r²SCAN+rVV10 with HSE06 band edges gives a N-for-O substitution (N_O) in tetragonal BrOPr [P4/nmm] (in the growth limit that most favours this defect) a defect formation energy ΔHD,q (q = +2, EF = EV) of -1.32 eV, a defect formation energy ΔHD,q (q = +1, EF = EV) of 0.41 eV and a defect formation energy ΔHD,q (q = -1, EF = EV) of 3.44 eV.
r²SCAN with HSE06 band edges predicts that an Y-for-Sr substitution (Y_Sr) in tetragonal Au2O4Sr [I4_1/a] (host decomposition products as atomic reservoirs) (remark: further charges may be stable) has a defect formation energy ΔHD,q (q = +1, EF = EV) of -0.72 eV.
r²SCAN with HSE06 band edges gives antisite As on the Cu sublattice (As_Cu) in enargite AsCu3S4 (2a site, fractional coordinates 0, 0.16, 0, growth limit where the defect forms most readily) (remark: further charges may be stable) a defect formation energy ΔHD,q (q = 0, EF = EV) of 2.11 eV.
r²SCAN with HSE06 band edges gives a missing Ag atom (v_Ag) in tetragonal Ag2CuPSe4 [I-4] (2c site at fractional coordinates (0, 0.5, 0.25), growth optimized for forming this defect) a defect formation energy ΔHD,q (q = 0, EF = EV) of 0.46 eV and a defect formation energy ΔHD,q (q = -1, EF = EV) of 0.52 eV.
r²SCAN+rVV10 with HSE06 band edges predicts that a H interstitial defect (H_i) in tetragonal CdMgTe4Zn2 [I-42m] (in the growth limit that most favours this defect) has a defect formation energy ΔHD,q (q = +1, EF = EV) of 1.01 eV and a defect formation energy ΔHD,q (q = -1, EF = EV) of 3.09 eV.
r²SCAN with HSE06 band edges gives a missing Hf atom (v_Hf) in hexagonal Hf2N2Se [P6_3/mmc] (in the growth limit that most favours this defect) a defect formation energy ΔHD,q (q = +2, EF = EV) of 5.66 eV, a defect formation energy ΔHD,q (q = 0, EF = EV) of 6.38 eV, a defect formation energy ΔHD,q (q = -3, EF = EV) of 7.74 eV and a defect formation energy ΔHD,q (q = -4, EF = EV) of 8.36 eV.
r²SCAN with HSE06 band edges predicts that interstitial Li in Li3AlN2 [Ia-3] (in the growth that favours it most) has a defect formation energy ΔHD,q (q = +1, EF = EV) of -1.07 eV and a defect formation energy ΔHD,q (q = 0, EF = EV) of 3.01 eV.
r²SCAN with HSE06 band edges predicts that antisite Be on the Ge sublattice (Be_Ge) in tetragonal BeGeN2 [I-42d] (host decomposition products as atomic reservoirs) has a defect formation energy ΔHD,q (q = -1, EF = EV) of 4.70 eV and a defect formation energy ΔHD,q (q = -2, EF = EV) of 6.36 eV.
r²SCAN+rVV10 with HSE06 band edges predicts that a H interstitial defect (H_i) in rhombohedral BiSbTe3 [R3m] (in the growth limit that most favours this defect) (remark: further charges may be stable) has a defect formation energy ΔHD,q (q = +1, EF = EV) of 1.22 eV and a defect formation energy ΔHD,q (q = -1, EF = EV) of 2.45 eV.
r²SCAN with HSE06 band edges gives a H interstitial defect (H_i) in monoclinic C7Y4 [P2_1/c] (in the growth limit that most favours this defect) a defect formation energy ΔHD,q (q = +1, EF = EV) of -0.53 eV, a defect formation energy ΔHD,q (q = 0, EF = EV) of 0.64 eV and a defect formation energy ΔHD,q (q = -1, EF = EV) of 2.26 eV.
r²SCAN with HSE06 band edges predicts that antisite Pd on the Cu sublattice (Pd_Cu) in roterbärite (BiCuPdSe3) (in the growth limit that most favours this defect) has a defect formation energy ΔHD,q (q = +3, EF = EV) of 0.72 eV, a defect formation energy ΔHD,q (q = +2, EF = EV) of 0.82 eV, a defect formation energy ΔHD,q (q = +1, EF = EV) of 0.38 eV, a defect formation energy ΔHD,q (q = 0, EF = EV) of 0.82 eV and a defect formation energy ΔHD,q (q = -1, EF = EV) of 1.42 eV.
r²SCAN with HSE06 band edges gives interstitial H in In2Ti2O7 [C2/m] (in the growth that favours it most) a defect formation energy ΔHD,q (q = +1, EF = EV) of -2.34 eV, a defect formation energy ΔHD,q (q = 0, EF = EV) of 1.62 eV and a defect formation energy ΔHD,q (q = -1, EF = EV) of 6.11 eV.
r²SCAN with HSE06 band edges predicts that an Y-for-Sr substitution (Y_Sr) in orthorhombic InLaO4Sr [Pca2_1] (in the growth limit that most favours this defect) has a defect formation energy ΔHD,q (q = +1, EF = EV) of -2.27 eV and a defect formation energy ΔHD,q (q = -1, EF = EV) of 5.94 eV.
r²SCAN with HSE06 band edges gives a La-for-Ca substitution (La_Ca) in orthorhombic AlBCaO4 [Ccc2] (in the growth limit that most favours this defect) (remark: further charges may be stable) a defect formation energy ΔHD,q (q = +1, EF = EV) of -3.78 eV.
r²SCAN with HSE06 band edges gives Zn on In's site in bixbyite In2O3 [Ia-3] (site 24d at 0.28 0 0.25, in the growth that favours it most) a defect formation energy ΔHD,q (q = +2, EF = EV) of 0.53 eV, a defect formation energy ΔHD,q (q = +1, EF = EV) of 1.07 eV, a defect formation energy ΔHD,q (q = 0, EF = EV) of 1.92 eV and a defect formation energy ΔHD,q (q = -1, EF = EV) of 3.20 eV.
r²SCAN+rVV10 with HSE06 band edges gives a Li-for-Zn substitution (Li_Zn) in cubic Cd3Te4Zn [P-43m] (in the growth limit that most favours this defect) a defect formation energy ΔHD,q (q = +1, EF = EV) of 1.45 eV, a defect formation energy ΔHD,q (q = 0, EF = EV) of 0.85 eV and a defect formation energy ΔHD,q (q = -1, EF = EV) of 0.93 eV.
r²SCAN+rVV10 with HSE06 band edges gives a native Al interstitial (Al_i) in orthorhombic Al4InSb5 [Imm2] (in the growth limit that most favours this defect) a defect formation energy ΔHD,q (q = +2, EF = EV) of 1.58 eV and a defect formation energy ΔHD,q (q = 0, EF = EV) of 3.39 eV.
r²SCAN+rVV10 with HSE06 band edges predicts that a Mn-for-Mg substitution (Mn_Mg) in trigonal As2Mg2Sr [P-3m1] (in the growth limit that most favours this defect) (remark: further charges may be stable) has a defect formation energy ΔHD,q (q = -1, EF = EV) of 2.09 eV and a defect formation energy ΔHD,q (q = -2, EF = EV) of 4.39 eV.
r²SCAN with HSE06 band edges gives a H interstitial defect (H_i) in B1 AlN (in the growth limit that most favours this defect) a defect formation energy ΔHD,q (q = +1, EF = EV) of 1.02 eV, a defect formation energy ΔHD,q (q = 0, EF = EV) of 5.80 eV and a defect formation energy ΔHD,q (q = -1, EF = EV) of 9.27 eV.
r²SCAN with HSE06 band edges gives antisite O on the F sublattice (O_F) in podlesnoite (BaC2Ca2F2O6) (in the growth limit that most favours this defect) a defect formation energy ΔHD,q (q = 0, EF = EV) of 1.60 eV and a defect formation energy ΔHD,q (q = -1, EF = EV) of 3.96 eV.
r²SCAN+rVV10 with HSE06 band edges gives a S-for-P substitution (S_P) in trigonal BaMg2P2 [P-3m1] (in the growth limit that most favours this defect) a defect formation energy ΔHD,q (q = +1, EF = EV) of -1.09 eV and a defect formation energy ΔHD,q (q = 0, EF = EV) of 0.66 eV.
r²SCAN with HSE06 band edges gives a missing Hf atom (v_Hf) in monoclinic HfLi2O3 [C2/c] (in the growth limit that most favours this defect) a defect formation energy ΔHD,q (q = -3, EF = EV) of 11.08 eV and a defect formation energy ΔHD,q (q = -4, EF = EV) of 13.40 eV.
r²SCAN+rVV10 with HSE06 band edges gives a H interstitial defect (H_i) in monoclinic P2S6SbTl [P2_1] (in the growth limit that most favours this defect) (remark: further charges may be stable) a defect formation energy ΔHD,q (q = +1, EF = EV) of -0.12 eV and a defect formation energy ΔHD,q (q = -1, EF = EV) of 2.98 eV.
r²SCAN with HSE06 band edges predicts that antisite Zn on the Ba sublattice (Zn_Ba) in orthorhombic BaF4Zn [Cmc2_1] (in the growth limit that most favours this defect) has a defect formation energy ΔHD,q (q = 0, EF = EV) of 1.16 eV, a defect formation energy ΔHD,q (q = -1, EF = EV) of 7.14 eV and a defect formation energy ΔHD,q (q = -2, EF = EV) of 12.79 eV.